First-principles data

LDA gives SrZrO3 (space group R-3) (remark: doubtful: it includes the strain energy of another functional's geometry) a formation energy per atom of -3.73 eV atom⁻¹. Experimentally, SrZrO3 (Pnma) has a formation enthalpy of -1778.2 kJ/mol (298 K). r2SCAN gives ω-WB$_2$ (10-12) (terminated by W over B) a tensile surface stress τ averaged over in-plane directions of 2.9 N/m.